Calculated properties

Crystal, Symmetry, Case, Theory, Remark, Thermopower at 900 K for a doping level of 1e+18 cm⁻³ [uV/K], Thermopower at 900 K for a doping level of 1e+19 cm⁻³ [uV/K], Thermopower at 900 K for a doping level of 1e+20 cm⁻³ [uV/K], Thermopower at 900 K for a doping level of 1e+21 cm⁻³ [uV/K]
Ba3V4O13, C2/c, free holes, r2SCAN + SOC, "The holes are so heavy that they may hop rather than move in bands, which the calculation assumes", 794, 596, 397, 194